Simulation summary

According to r2SCAN+rVV10, Mo3S7 (space group Cm, monoclinic) has a cell volume V of 3176 Å³, a number of atoms in the cell of 160 and a volume per atom of 19.85 Å³. According to PET-OMat-S (machine-learned potential), GaAs has a cell volume V (8 atoms) of 190.6 Å³ and a volume per atom of 23.83 Å³.